Ga2Al2As3Sb (space group P3m1) by PBEsol → unit cell volume 193.3 Å³, number of atoms in the cell 8
TiHfO$_{4}$ (space group No. 15) by r2SCAN → unit cell volume (24 atoms) 251.8 Å³, volume per atom 10.49 Å³
VNb$_{4}$Ge$_{3}$ (space group No. 140) by r2SCAN → unit cell volume (Z = 4) 517.4 Å³
Pb$_{4}$Fe (space group No. 124) by PBEsol → unit cell volume 260.7 Å³, number of atoms in the cell 10, volume per atom 26.07 Å³